Computed values

| Compound | Symmetry | Functional | Remark | Result |
|---|---|---|---|---|
| Rb3Ce2MnS6 | C2/m | r2SCAN+rVV10 | - | cell volume (24 atoms) 651.1 Å³ |
| dhcp Co | P63/mmc | GGA-PBE | - | cell volume (4 atoms) 43.37 Å³ |
| Ru3Ir | Pmm2 | LAK | - | cell volume (4 atoms) 56.71 Å³; volume per atom 14.18 Å³ |
| NbSi | Cmcm | r²SCAN | - | cell volume (8 atoms) 122.7 Å³; volume per atom 15.34 Å³ |
| VMoSi2C4 | P3m1, no. 156 | r2SCAN-L | - | cell volume 89.45 Å³; number of formula units Z 1 |
| Ga3AlN4 | P3m1 | GFN1-xTB (tight binding) | - | cell volume 205.2 Å³; number of formula units Z 2 |
| NaMgP | P4/nmm, no. 129 | r2SCAN+rVV10 | - | cell volume (6 atoms) 126.4 Å³ |
| AuSbTe | C2/c | r2SCAN+rVV10 | - | cell volume (24 atoms) 654.5 Å³ |
| Ba2PtAl | R3m | WC | doubtful: it relaxed to a cell whose proportions differ from the given one's by over 8% | cell volume (hexagonal axes, Z = 3) 428.5 Å³ |
| LiIn2BiSeS | Imm2, no. 44 | r2SCAN+D3(BJ) | - | cell volume (Z = 2) 336.3 Å³; volume per atom 28.02 Å³ |
| CsRb3Na2Li2Te4 | Fmm2, no. 42 | GGA-PBEsol | - | cell volume 1673 Å³; number of formula units Z 4 |
| AlZr3N5 | P-6m2 | r²SCAN | - | cell volume (9 atoms) 119.0 Å³ |
| RuTaCN | P63mc | SevenNet-l3i5 (machine-learned potential) | - | cell volume 95.80 Å³; number of atoms in the cell 8; volume per atom 11.97 Å³ |
| NbCrGe | P-62m | GGA-PBEsol | - | cell volume (Z = 3) 129.0 Å³ |
| BaV4O9 | Pmmn | r²SCAN | - | cell volume 335.0 Å³; number of atoms in the cell 28 |
| La2Ni4PdSi3 | P-4m2, no. 115 | SevenNet-l3i5 (machine-learned potential) | - | cell volume 162.9 Å³; number of formula units Z 1 |
| Cd3HgS2Se2 | R3m | GGA-PBEsol | - | cell volume (hexagonal axes) 636.8 Å³; number of formula units Z 3; volume per atom 26.53 Å³ |
| Zn12ScHfTi4O7N11 | Pc, no. 7 | r²SCAN | - | cell volume (Z = 2) 882.0 Å³ |
| TiVPt14 | Imm2, no. 44 | r²SCAN | - | cell volume 486.1 Å³; number of formula units Z 2 |
| Gd2Au5Al10Si2 | I4/mmm | r²SCAN | - | cell volume 702.6 Å³; number of formula units Z 2 |
| ThPtAl | P-62m, no. 189 | r²SCAN | - | cell volume 192.5 Å³; number of formula units Z 3; volume per atom 21.38 Å³ |
| LaPt2In2B | P4/mmm, no. 123 | GGA-PBEsol | - | cell volume (6 atoms) 115.4 Å³; volume per atom 19.24 Å³ |
| YGa4BN6 | P3m1 | SevenNet-l3i5 (machine-learned potential) | - | cell volume (Z = 1) 141.0 Å³; volume per atom 11.75 Å³ |
| Sn2SiGeO8 | Pmmm | rigid-ion Morse (force field) | - | cell volume 125.1 Å³; number of formula units Z 1 |
| GeTi2O6 | C2, no. 5 | GGA-PBE | - | cell volume (Z = 2) 316.5 Å³ |
| CaLaNi4 | F-43m | r2SCAN+rVV10 | - | cell volume (24 atoms) 368.9 Å³ |
| InGa2AlN2P2 | Pm, no. 6 | PBEsol+D3 | - | cell volume 130.6 Å³; number of formula units Z 1 |
| MgZnZr2Bi2 | Imma, no. 74 | HSE | - | cell volume 564.6 Å³; number of formula units Z 4 |
| CaMnO3 | Pnma | r2SCAN+U | - | cell volume (20 atoms) 206.0 Å³ |
| Ta3Hf4TiSi8 | Pmm2 | GGA-PBE | - | cell volume 269.5 Å³; number of atoms in the cell 16 |
| Zn4SbPBr2 | I-4, no. 82 | r²SCAN | - | cell volume 415.0 Å³; number of atoms in the cell 16 |
| Pb2(BF4)ClF2 | Cm, no. 8 | HSE06+D3 | - | cell volume 329.6 Å³; number of formula units Z 2 |